Q: What does HSE06 give for the N_Se defect in AgIn3P2Se2 [P-4m2, tetragonal]?
A: The (1-/0) defect level above the top of the valence band is 0.53 eV and the (1-/0) defect level below the bottom of the conduction band is 0.41 eV.

Task: estimate the r2SCAN+rVV10 result for GaAl2Te3 [C2/m].
Answer: Te 5p electron count per atom (filled states) 4.3 and barycentre of the filled part of the Te 5p band referenced to the valence band edge E_v -2.72 eV

Task: estimate the a dielectric-dependent hybrid + SOC result for the β-Al0.5In0.25Ga1.25O3/β-AlIn0.5Ga0.5O3 heterojunction, pseudomorphic on β-AlIn0.5Ga0.5O3(001) (remark: this method failed a lab check: barrier for holes).
Answer: band offset VBM(β-Al0.5In0.25Ga1.25O3) − VBM(β-AlIn0.5Ga0.5O3) 0.128 eV

Task: estimate the HSE06 result for the Si_Ga-C_O complex in β-gallium(III) oxide [C2/m, monoclinic] (remark: C_O–Si_Ga(+5) may not be converged).
Answer: net spin moment at charge +5 0 μB

Q: What does r²SCAN give for PdPt7Bi2Sb2 [I4/mmm, tetragonal]?
A: The density of states at the Fermi energy is 0.59 per eV per atom.

Task: estimate the PBEsol result for CuSnBi [P63mc, hexagonal] (P = 2 GPa).
Answer: calculated bandgap energy 0.00 eV

Q: What does r²SCAN give for Y2Ti2O5Se2 [I4/mmm, tetragonal]?
A: The EFG V_zz (Y) is 5.29 ×10²¹ V/m², the EFG asymmetry parameter η at the Y site is 0.00, the EFG V_zz (Ti) is 2.52 ×10²¹ V/m², the EFG asymmetry parameter η at the Ti site is 0.00, the absolute value of the nuclear quadrupole coupling constant of titanium is 15.0 MHz and the highest Ti NQR frequency is 3.22 MHz.

Task: estimate the r²SCAN result for Sc3CBi [Pm-3m, cubic].
Answer: elastic constant C11 206 GPa, elastic constant C12 46.4 GPa and elastic constant C44 68.0 GPa

Task: estimate the r2SCAN+rVV10 result for Cs3Ge2Cl7 [I4/mmm, tetragonal].
Answer: EFG V_zz (Ge) -0.197 ×10²¹ V/m², EFG asymmetry parameter η at the Ge site 0.00, absolute value of the nuclear quadrupole coupling constant of germanium 0.933 MHz and highest Ge NQR frequency 0.156 MHz

Q: What does r²SCAN give for an isolated Cu solute atom in anti-ThCr2Si2-type Gd2BiO2 (remark: it replaces Bi)?
A: The E_sol at the solubility limit is 0.69 eV and the misfit volume ΔV is 2.3 Å³ per solute atom.

Task: estimate the HSE06 result for SrCaCo4C4 [I422, tetragonal].
Answer: DOS near E_F (about ±0.2 eV) 0.292 states/eV per atom

Task: estimate the r2SCAN+U result for Bi2MnSnO6 [R3].
Answer: average volume per atom 13.9 Å3/atom

Task: estimate the HSE06 result for C on N's site in wurtzite AlN [P63mc] (remark: C_N(+5) may not be converged; shallow levels aren't counted).
Answer: maximum stable defect charge q 5 e

Task: estimate the r2SCAN+D3(BJ) result for CsLi2AsBr6 [R-3, rhombohedral].
Answer: ε_s 10.4

Task: estimate the r2SCAN+rVV10 result for CsRbCa2As2 [P4mm, tetragonal].
Answer: E_hull 4 meV atom⁻¹, energy of cohesion 3.09 eV atom⁻¹ and density ρ 3.51 g cm⁻³

Q: What does r²SCAN give for Ti2MnIr2PdMg2 [P-4m2, tetragonal]?
A: The DOS near E_F (about ±0.2 eV) is 0.660 states/eV per atom, the spin polarization near the Fermi level is -21.38 % and the maximum local spin moment is 3.738 μB.